Simulation summary

We ran r2SCAN meta-GGA on lithium scandium tantalum nitride (Li4ScTaN4) in P2/m, monoclinic and found that its density-of-states mass of the electrons is 1.38 mₑ, its electron mass in the lightest direction is 0.25 mₑ, its electron mass in the heaviest direction is 5.48 mₑ, its electrons' distance to the next band at their edge is 1.50 eV, its density-of-states mass of the holes is 1.01 mₑ and its hole mass in the lightest direction is 0.36 mₑ.